Computed values

C3Cs3IO9Pb2 (space group C2/m) was studied in r2SCAN, where its mean Bader basin volume V_Bader of Cs equals 37.4 Å^3, its mean Bader basin volume V_Bader of Pb equals 27.1 Å^3, its mean Bader basin volume V_Bader of C equals 3.5 Å^3, its mean Bader basin volume V_Bader of O equals 16.5 Å^3 and its mean Bader basin volume V_Bader of I equals 57.5 Å^3.